Task: estimate the r2SCAN+U result for Na3Ba2NpO6 in C2/m, No. 12.
Answer: energy above hull 46 meV/atom and density 5.49 g/cm³

Task: estimate the r2SCAN+U result for Ba2MnPuO6 in Fm-3m, No. 225.
Answer: energy above hull 25 meV/atom and density 7.83 g/cm³

Task: estimate the r²SCAN result for rhombohedral pyrochlore La3Zn2Sb3O14.
Answer: energy above hull 0.0 meV/atom, cohesive energy 5.24 eV/atom, density 6.54 g/cm³ and formation energy with spin-orbit coupling -2.410 eV/atom

Q: What does r2SCAN+U give for MnAsO4 in Pnc2, No. 30?
A: The energy above hull is 93 meV/atom and the density is 5.60 g/cm³.

Task: estimate the r2SCAN+rVV10 result for As2O2Cl6 in P21/c, No. 14.
Answer: energy above hull 0.0 meV/atom, cohesive energy 2.81 eV/atom and density 2.85 g/cm³

Q: What does r2SCAN+rVV10 give for Rb2ThBr4F2 in C2/m, No. 12?
A: The energy above hull is 71 meV/atom, the cohesive energy is 4.38 eV/atom, the density is 4.58 g/cm³ and the formation energy with spin-orbit coupling is -2.633 eV/atom.

Task: estimate the r2SCAN+rVV10 result for C20H12N4S4 in P-1, No. 2.
Answer: energy above hull 270 meV/atom, cohesive energy 5.24 eV/atom and density 1.57 g/cm³

Task: estimate the r²SCAN result for BeGeN2 in I-42d, No. 122.
Answer: energy above hull 0.0 meV/atom, cohesive energy 5.07 eV/atom and density 4.95 g/cm³

Q: What does r2SCAN+rVV10 give for CaLaAgTeSe2 in Cmcm?
A: The energy above hull is 122 meV/atom, the cohesive energy is 4.52 eV/atom, the density is 5.56 g/cm³ and the formation energy with spin-orbit coupling is -1.600 eV/atom.

Task: estimate the r²SCAN result for Ag2Mg3(AsO4)3 in C2/c, No. 15.
Answer: energy above hull 0.0 meV/atom, cohesive energy 4.43 eV/atom and density 4.72 g/cm³

Task: estimate the r2SCAN+U result for Na5PuO5 in C2/m.
Answer: energy above hull 0.0 meV/atom and density 4.72 g/cm³

Q: What does r²SCAN give for SmGdV2O8 in I-4m2, No. 119 (remark: 4f levels left out)?
A: The energy above hull is 0.0 meV/atom, the density is 5.36 g/cm³ and the net moment without the 4f moments of Sm is 7 μB per formula unit.

Task: estimate the r²SCAN result for Rb4LaNp3O12 in Im-3m, No. 229.
Answer: energy above hull 23 meV/atom, cohesive energy 5.66 eV/atom, density 6.93 g/cm³ and formation energy with spin-orbit coupling -2.987 eV/atom

Task: estimate the r2SCAN+U result for CuCoF7 in Imma, No. 74.
Answer: energy above hull 21 meV/atom and density 3.67 g/cm³

Q: What does r2SCAN+U give for CsPu2Br6 in P-31m, No. 162?
A: The energy above hull is 2 meV/atom and the density is 4.53 g/cm³.

Task: estimate the r²SCAN result for Cu2MnSnSe2S2 in C2, No. 5.
Answer: energy above hull 25 meV/atom, cohesive energy 3.70 eV/atom, density 4.95 g/cm³ and formation energy with spin-orbit coupling -0.543 eV/atom

Q: What does r²SCAN give for CuAlSnSe4 in Imma?
A: The energy above hull is 17 meV/atom, the cohesive energy is 3.58 eV/atom, the density is 5.58 g/cm³ and the formation energy with spin-orbit coupling is -0.593 eV/atom.

Q: What does r2SCAN+rVV10 give for ordered Rb0.5Li0.5BeBr3 in R-3, No. 148?
A: The energy above hull is 72 meV/atom, the cohesive energy is 3.30 eV/atom and the density is 3.21 g/cm³.

Task: estimate the r²SCAN result for GdCrS3 in Pnma, No. 62.
Answer: energy above hull 11 meV/atom, cohesive energy 4.97 eV/atom and density 5.50 g/cm³
In experiments on GdCrS3 (monoclinic, P21/c), the density is 5.29 g/cm³ (X-ray density).

Q: What does r2SCAN+U give for BaMnV2O8 in P-3, No. 147?
A: The energy above hull is 5 meV/atom and the density is 4.16 g/cm³.

Q: What does r2SCAN+rVV10 give for Cs8Bi2S in Immm?
A: The energy above hull is 22 meV/atom, the cohesive energy is 2.03 eV/atom, the density is 4.73 g/cm³ and the formation energy with spin-orbit coupling is -0.713 eV/atom.

Task: estimate the r2SCAN+rVV10 result for C12H14I2N2Zn in C2/c.
Answer: energy above hull 130 meV/atom, cohesive energy 4.64 eV/atom, density 2.32 g/cm³ and formation energy with spin-orbit coupling -0.146 eV/atom

Task: estimate the r2SCAN+rVV10 result for Ba4MgRh2Cu in P-6m2, No. 187.
Answer: energy above hull 66 meV/atom, cohesive energy 3.47 eV/atom and density 4.76 g/cm³

Task: estimate the r2SCAN+rVV10 result for CrAt3 in R-3, No. 148.
Answer: energy above hull 0.0 meV/atom, density 7.63 g/cm³ and formation energy with spin-orbit coupling -0.309 eV/atom

Q: What does r2SCAN+rVV10 give for AgInGeTe4 in I-4, No. 82?
A: The energy above hull is 0.0 meV/atom, the cohesive energy is 3.06 eV/atom, the density is 5.96 g/cm³ and the formation energy with spin-orbit coupling is -0.215 eV/atom.

Task: estimate the r2SCAN+rVV10 result for C9H11NO3S in P-1, No. 2.
Answer: energy above hull 366 meV/atom, cohesive energy 4.58 eV/atom and density 1.60 g/cm³

Q: What does r2SCAN+U give for MgTi2O4 in Imma, No. 74?
A: The energy above hull is 60 meV/atom and the density is 3.94 g/cm³.
Measurements on MgTi2O4 (spinel, Fd-3m) find a density of 4.05 g/cm³ (pycnometry).

Task: estimate the r2SCAN+rVV10 result for AgSe2Br in P21/c, No. 14.
Answer: energy above hull 20 meV/atom, cohesive energy 2.71 eV/atom and density 5.44 g/cm³

Task: estimate the r2SCAN+rVV10 result for P4O6S in P21/c.
Answer: energy above hull 128 meV/atom, cohesive energy 4.68 eV/atom and density 2.39 g/cm³

Q: What does r2SCAN+rVV10 give for Sc2Te3 in P21/m, No. 11?
A: The energy above hull is 15 meV/atom, the cohesive energy is 4.61 eV/atom, the density is 5.24 g/cm³ and the formation energy with spin-orbit coupling is -1.418 eV/atom.
Measurements on Sc2Te3 (Sc2Te3 type, rhombohedral, R-3m) find a density of 5.26 g/cm³ (298 K). Measurements on Sc2Te3 (phase not stated) find a cohesive energy of 4.38 eV per atom (heats of formation).

Task: estimate the r2SCAN+rVV10 result for Cs3PrDy2S6 in C2/m, No. 12 (remark: 4f levels left out).
Answer: energy above hull 7 meV/atom and density 4.96 g/cm³

Q: What does r2SCAN+U give for Zn2MnSbO6 in P21/m, No. 11?
A: The energy above hull is 85 meV/atom, the density is 6.41 g/cm³ and the formation energy with spin-orbit coupling is -1.712 eV/atom.